DFT results

Hf₂ZrRhAu₂Al₃ (Amm2) by r²SCAN -> worst-axis resistivity scaling figure of merit ρ_0 × λ 51.2 ×10⁻¹⁶ Ω m²
C₆H₆N₂O₄S (Cc) by revM06 -> theoretical band-gap energy 5.7 eV
MgV₂O₆ (magnesium metavanadate) (C2/c), calculated at 300 K by r²SCAN -> grain-interior phonon thermal conductivity parallel to a at 100 nm grain size 2.6 W/mK, lattice thermal conductivity along the b axis within a single 100 nm grain 2.3 W/mK, intragranular κ_lat along the c axis (grain size 100 nm) 4.5 W/mK
Ba₆Pd₅O₁₅ (C2) by r²SCAN -> average Bader volume per Ba atom 23.4 Å³, average Bader volume per Pd atom 12.3 Å³, average Bader volume per O atom 13.3 Å³
RaSiO₃ (P-1) by G0W0 with the Bethe-Salpeter equation (from r2SCAN) -> theoretical optical energy gap from BSE on top of G0W0 5.93 eV, lowest direct exciton energy (G0W0+BSE) 5.93 eV, theoretical excitonic binding energy entering the optical bandgap 0.63 eV
KAuO₂ (potassium aurate(III)) (Cmcm) by revTPSS -> theoretical E_g^dir 2.121 eV
In3GaP2Sb2 (R3m) by rev-vdW-DF2 -> mean atomic volume 30 Å3/atom
Ba5InGa2 (I4/mcm) by r²SCAN -> ΔE_f -0.4 eV/atom
CuZnGa₆ (C2/m) by r²SCAN -> mean atomic volume 17 Å3/atom
ZrNiRu2B (P4/mmm) by r²SCAN -> ΔE_f -0.5 eV/atom
BaSi₄O₉ (C2) by MACE-MPA-0 (machine-learned potential) -> bulk modulus B 142 GPa
FrLa₂AgS₄ (Cmcm) by r2SCAN + SOC -> spin splitting ΔE_VB 0.00 meV, spin-splitting parameter α of the valence band 0.00 eV Å, conduction-band spin splitting 0.00 meV, k-linear conduction-band spin-splitting coefficient 0.00 eV Å
CaIrO3-type magnesium metasilicate, at a pressure of 4.5 GPa by PBEsol -> median optical transition energy E_med 13.08 eV
Hg2As3P (P21), temperature: 600, carriers: holes, doping: 19 by r2SCAN's bands with HSE06's correction to the gap (with spin-orbit coupling) -> bandgap calculated with spin–orbit coupling (SOC) 1.05 eV
cinnabar mercury(II) telluride, fluorine on the tellurium site (FTe), optimal growth conditions for forming the defect by r2SCAN+rVV10 with HSE06 band edges -> formation energy at the VBM for charge state +1 0.36 eV, formation energy at the VBM for charge state 0 1.18 eV, formation energy at the VBM for charge state -1 1.19 eV
Ba₂SrAl₂Ge₂ (Immm) by r²SCAN -> intraband plasma frequency 2.11 eV, r.m.s. Fermi speed 4.14 ×10⁵ m/s, resistivity–mean free path product (ρλ) 46.8 ×10⁻¹⁶ Ω m², minimum unscreened plasma frequency 0.63 eV, ω_p,max 2.92 eV, electrical resistivity times electron mean free path (ρ·λ) for transport along the best axis 25.1 ×10⁻¹⁶ Ω m²
Ag₂ZnI₄ (silver zinc iodide) (I-42m) by r2SCAN+rVV10 -> mean atomic volume 35 Å3/atom
ScHfIr₂ (P4/mmm), titanium on the scandium site (TiSc), 1 in every 8 substituted by PBEsol -> substitution energy E_sub 0.7 eV
NiAs-type aluminium arsenide (P6₃/mmc), ε_[0001] = +1%, uniaxial by HSE06 -> DOS near E_F (about ±0.2 eV) 0.158 states/eV per atom, average band velocity magnitude at E_F 7.130 10⁵ m/s, strain energy per atom 0.745 meV per atom, longitudinal stress in uniaxial tension (+) or compression (−) 1.318 GPa
Mn₃Pd₄Ga (I4/mmm) by r²SCAN -> V_zz at the Pd nucleus 5.04 ×10²¹ V/m², Pd-site field-gradient asymmetry parameter 0.55, magnitude of C_Q(Pd) 80.5 MHz, Pd NQR frequency ν_NQR (highest line) 22.9 MHz, V_zz at the Ga nucleus -1.16 ×10²¹ V/m², Ga-site field-gradient asymmetry parameter 0.00
LaNi₃Cu₂ (P6/mmm), (0001) in-plane biaxial strain of +1.2% by r²SCAN -> mean atomic volume 15 Å3/atom
Hf₃MnPt₁₂ (P4/mmm) by r²SCAN -> manganese site moment 4.23 μB
W₂AuPd₃ (Pmm2), +2.4% uniaxial deformation along [001], cell otherwise fixed by CHGNet 0.3.0 (machine-learned potential) (remark: without LO-TO splitting) -> top zone-centre optical mode 149 cm⁻¹
AgHg₂InSe₄ (Cm) by HSE06 + SOC -> n_i at 300 K 2.7e+16 per cm³, n_i at 600 K 8e+17 per cm³, n_i at 900 K 3.4e+18 per cm³